When NbHf3N4 (space group Pm-3m) is calculated with r²SCAN, the unit cell volume (8 atoms) is 90.88 Å³.

When ordered Mg0.125Cd0.5Zn0.375S (space group P3m1) is calculated with GGA-PBEsol, the unit cell volume is 357.9 Å³ and the number of atoms in the cell is 16.

We ran PET-OMat-S+D3(BJ) (machine-learned potential) on InGa2Sb3 (space group C222) and found that its unit cell volume is 738.9 Å³ and its number of formula units Z is 4.

We ran PET-MAD-S 1.6 (machine-learned potential) on Rb2PdF6 (space group Fm-3m) and found that its unit cell volume is 620.1 Å³ and its number of formula units Z is 4.

When Sn4NiBa (space group Pnma) is calculated with GGA-PBE, the unit cell volume (24 atoms) is 685.2 Å³.

We ran GGA-PBEsol on Y3N2S (space group P-3m1) and found that its unit cell volume is 97.20 Å³ and its number of atoms in the cell is 6.

We ran SOGGA on ordered Hg0.4Zn0.6S0.4Se0.6 (space group R3m) and found that its unit cell volume (hexagonal axes, 30 atoms) is 698.2 Å³ and its volume per atom is 23.27 Å³.

We ran PET-OMAD-S (machine-learned potential) on SiAl2 (space group P-3m1) and found that its unit cell volume (6 atoms) is 92.42 Å³ and its volume per atom is 15.40 Å³.